First-principles data

Formula & Space group & Case & Method & Remark & Result \\
\hline
Sr2La4As3N2 & No. 139 & - & r²SCAN+rVV10 & - & N_4d(EF) of Sr in states/(eV·Sr atom) 0.044; N_5d(EF) of La in states/(eV·La atom) 0.50; N_4f(EF) of La in states/(eV·La atom) 0.041; N_4s(EF) of As in states/(eV·As atom) 0.001; N_4p(EF) of As in states/(eV·As atom) 0.070; N_2p(EF) of N in states/(eV·N atom) 0.024 \\
TaAs & I41md & - & r²SCAN + spin-orbit coupling & The undoped crystal's own electrons and holes change the coefficient by 10 μV/K or more up to 10²⁰ per cm³ at 300 K, up to 10²⁰ at 600 K and up to 10²¹ at 900 K, and the second set's often at heavier doping and lower temperature too. Those values, of which some even have their sign reversed, hang on the overlap, and on giving electrons and holes the same relaxation time. r2SCAN can close a real gap. HSE06 gives these bands no gap & a-axis electrical conductivity per relaxation time σ/τ of the undoped material at 300 K 16 ×10¹⁸ per Ω m s; a-axis electrical conductivity per relaxation time σ/τ of the undoped material at 600 K 32 ×10¹⁸ per Ω m s; a-axis electrical conductivity per relaxation time σ/τ of the undoped material at 900 K 48 ×10¹⁸ per Ω m s; intrinsic σ/τ along c at 300 K 5.7 ×10¹⁸ per Ω m s; intrinsic σ/τ along c at 600 K 12 ×10¹⁸ per Ω m s; intrinsic σ/τ along c at 900 K 19 ×10¹⁸ per Ω m s \\
LiAcSi & No. 194 & - & r2SCAN & - & ε1 at 633 nm 5.2; imaginary part of the relative permittivity at 633 nm 20 \\
trigonal GeO2 (10-10) on a LaInO3 (110) substrate & - & - & r²SCAN+rVV10 & - & d_min (film–substrate) 1.75 Å \\
Pm4N2S3 & No. 12 & - & r2SCAN & - & N-site Vzz -1.78 ×10²¹ V/m²; asymmetry parameter η of the N EFG tensor 0.14; N quadrupolar coupling magnitude 0.877 MHz; max. NQR freq. (N) 0.688 MHz \\
Mg2Pb3S5 & R-3m & -1% uniaxial strain along [1-100] & PBEsol & - & softest optical mode frequency at q = 0 (negative if unstable) 39.23 cm-1 \\
paracelsian-type SrGa2Si2O8 & - & Al substitutional on Si (Al_Si), site 4e at 0.06 0.08 0.74, in the growth that favours it most & r²SCAN with HSE06 band edges & further charges may be stable & defect formation energy ΔHD,q (q = 0, EF = EV) 1.82 eV; defect formation energy ΔHD,q (q = -1, EF = EV) 3.93 eV \\
Ga3AlN2P2 & Cmm2 & - & r2SCAN & doubtful: differences from other cells or methods may come from unequal k-meshes, smearings or other settings & softest optical mode frequency at q = 0 (negative if unstable) 129.3 cm-1 \\